Crystal & Space group & Case & Theory & Result & experiment \\
\hline
YPtCu & P-6m2 & - & r²SCAN & energy above the ground-state hull 98 meV/atom; E_coh 5.37 eV/atom; density of states at the Fermi energy 0.57 per eV per atom; γ_band 4.05 mJ/(mol K²); density 10 g cm⁻³; ΔEf with SOC -0.783 eV/atom & - \\
NbO & #221 & +0.75% uniaxial strain along [111] & PBEsol+DMFT & Sommerfeld coefficient 2.588 mJ/(mol K²) & unstrained NbO (ordered defect NaCl, Pm-3m): Sommerfeld coefficient 2.48 mJ/(mol K²) \\